First-principles data

cesium silver neptunium iodide Cs<sub>2</sub>AgNpI<sub>6</sub> [P-3m1, No. 164]
functional: r2SCAN+rVV10
E above hull: 0.0 meV/atom
cohesive energy: 3.20 eV atom⁻¹
mass density: 5.31 g/cm3
formation energy E<sub>f</sub> calculated with spin–orbit coupling (SOC): -1.331 eV atom⁻¹

Rb<sub>2</sub>HgBrCl<sub>3</sub> [Immm, No. 71]
functional: r2SCAN+rVV10
E above hull: 51 meV/atom
cohesive energy: 2.70 eV atom⁻¹
mass density: 3.95 g/cm3
formation energy E<sub>f</sub> calculated with spin–orbit coupling (SOC): -1.581 eV atom⁻¹

Ca2NiN2 [I4/mmm]
functional: r²SCAN
E above hull: 0.0 meV/atom
cohesive energy: 4.53 eV atom⁻¹
mass density: 3.63 g/cm3

cesium terbium tin iodide CsTbSnI<sub>6</sub> [P312, No. 149]
functional: r2SCAN+rVV10
remark: 4f levels left out
E above hull: 44 meV/atom
mass density: 4.38 g/cm3
formation energy E<sub>f</sub> calculated with spin–orbit coupling (SOC): -1.251 eV atom⁻¹

Rb<sub>2</sub>AuIBr<sub>6</sub> [P2<sub>1</sub>/c, No. 14]
functional: r2SCAN+rVV10
E above hull: 9 meV/atom
cohesive energy: 2.52 eV atom⁻¹
mass density: 4.57 g/cm3
formation energy E<sub>f</sub> calculated with spin–orbit coupling (SOC): -0.940 eV atom⁻¹

AgRhGeS<sub>4</sub> [Imma, No. 74]
functional: r²SCAN
E above hull: 0.0 meV/atom
cohesive energy: 3.91 eV atom⁻¹
mass density: 5.19 g/cm3

potassium nickel palladium oxide K<sub>3</sub>NiPd<sub>3</sub>O<sub>8</sub> [C2/m, No. 12]
functional: r2SCAN+U
E above hull: 54 meV/atom
mass density: 5.15 g/cm3

francium rubidium sulfide Fr<sub>3</sub>RbS<sub>2</sub> [P-4m2, No. 115]
functional: r2SCAN+rVV10
E above hull: 28 meV/atom
mass density: 5.07 g/cm3
formation energy E<sub>f</sub> calculated with spin–orbit coupling (SOC): -1.176 eV atom⁻¹

KAsBr4 [C2/c]
functional: r2SCAN+rVV10
E above hull: 33 meV/atom
cohesive energy: 2.61 eV atom⁻¹
mass density: 3.73 g/cm3

cesium radium chloride Cs<sub>4</sub>RaCl<sub>6</sub> [R-3c, No. 167]
functional: r2SCAN+rVV10
E above hull: 67 meV/atom
cohesive energy: 3.60 eV atom⁻¹
mass density: 3.73 g/cm3
formation energy E<sub>f</sub> calculated with spin–orbit coupling (SOC): -2.446 eV atom⁻¹

LuBiCd2O6 [R-3]
functional: r²SCAN
E above hull: 14 meV/atom
cohesive energy: 4.39 eV atom⁻¹
mass density: 8.59 g/cm3
formation energy E<sub>f</sub> calculated with spin–orbit coupling (SOC): -1.758 eV atom⁻¹

Sr<sub>2</sub>GeSe<sub>4</sub> [P2<sub>1</sub>/m, No. 11]
functional: r2SCAN+rVV10
E above hull: 13 meV/atom
cohesive energy: 4.18 eV atom⁻¹
mass density: 4.76 g/cm3
experimental value: Sr2GeSe4 (orthorhombic): density = 4.66 g/cm³ (X-ray density from lattice parameters)

Rb3MnCl6 [P21/c]
functional: r2SCAN+U+rVV10
E above hull: 43 meV/atom
mass density: 2.87 g/cm3

yttrium vanadium oxide Y<sub>2</sub>V<sub>3</sub>O<sub>9</sub> [P2<sub>1</sub>, No. 4]
functional: r2SCAN+U
E above hull: 108 meV/atom
mass density: 4.94 g/cm3

cesium potassium molybdenum selenide CsKMoSe<sub>4</sub> [P2<sub>1</sub>/m, No. 11]
functional: r2SCAN+rVV10
E above hull: 2 meV/atom
cohesive energy: 3.64 eV atom⁻¹
mass density: 4.17 g/cm3

Cs<sub>2</sub>NaBi intermetallic [P6<sub>3</sub>/mmc, No. 194]
functional: r2SCAN+rVV10
E above hull: 0.0 meV/atom
cohesive energy: 1.84 eV atom⁻¹
mass density: 4.45 g/cm3
formation energy E<sub>f</sub> calculated with spin–orbit coupling (SOC): -0.525 eV atom⁻¹